{"compound": "Ba2NpMoO6", "space_group": "I4/m", "method": "r2SCAN+U", "conventional cell volume [Å³]": 304.8, "number of atoms in the cell": 20}
{"compound": "Pb2AsNbO6", "space_group": "Pmm2", "method": "MACE-MPA-0 (machine-learned potential)", "conventional cell volume (10 atoms) [Å³]": 155.5}